* ordered Ba0.5Sr0.5ZrO3 in P4/mmm, No. 123: r2SCAN meta-GGA hole eff. mass (ab plane) 2.0 mₑ, hole effective mass along c 2.0 mₑ
* C16H12Cl2O3 in Cc, No. 9: r2SCAN+rVV10 hole effective mass along c 26 mₑ
* YCuSnTe3 in Cmcm, No. 63: r2SCAN+rVV10 hole eff. mass (a direction) 0.36 mₑ, mh* along b 0.71 mₑ, hole effective mass along c 1.3 mₑ
* CsPtO2 in Cmcm: r2SCAN+rVV10 hole effective mass along c 0.56 mₑ